Computed values

CGeTiV (No. 186) was studied in DFT (r2SCAN), where its net magnetization equals 0.12 μ_B/atom.